AlGe$_{3}$Ni$_{4}$Y$_{2}$ [P$\bar{4}$m2, #115], +3% strain applied along the [100] axis | DFT-HSE06 | N(E) within ~0.2 eV of E$_{F}$: 0.424 states/eV per atom | strain energy E$_{s}$: 6.181 meV atom⁻¹ | σ (uniaxial, tension positive): 4.426 GPa
Al$_{2}$C$_{2}$Hf$_{3}$V [P3m1, #156] | OFR2 (remark: doubtful: the average over energy may be far from the value at the Fermi level itself, and can even change the other way) | N(E) within ~0.2 eV of E$_{F}$: 0.444 states/eV per atom
ordered Ta$_{3}$Te$_{1.5}$S$_{0.5}$ [Amm2, #38], under uniaxial strain of -3% in the [010] direction, other dimensions fixed | HISS+SOC | N(E) within ~0.2 eV of E$_{F}$: 0.419 states/eV per atom
Zn3Al [C2/m], -2% biaxial strain in the (010) plane | DFT-HSE06 | N(E) within ~0.2 eV of E$_{F}$: 0.251 states/eV per atom | Fermi-surface average of v$_{F}$: 14.43 10⁵ m/s
Ir$_{2}$Ni$_{3}$ [I4/mmm, #139] | MN15-L | N(E) within ~0.2 eV of E$_{F}$: 1.463 states/eV per atom
2H-tantalum disulfide, -1.2% strain applied along the [1$\bar{1}$00] axis | HSE06+D3(BJ) | N(E) within ~0.2 eV of E$_{F}$: 0.593 states/eV per atom | strain energy E$_{s}$: 1.694 meV atom⁻¹ | σ (uniaxial, tension positive): -2.526 GPa
GeMoO$_{2}$ [P3m1, #156] | r2SCAN+rVV10 | N(E) within ~0.2 eV of E$_{F}$: 0.353 states/eV per atom | Fermi-surface average of v$_{F}$: 5.923 10⁵ m/s
Ag$_{8}$Cr [I4/mmm, #139] | DFT (LDA) | N(E) within ~0.2 eV of E$_{F}$: 0.325 states/eV per atom | spin polarization ratio near the Fermi energy: -11.10 % | maximum local spin moment: 3.767 μB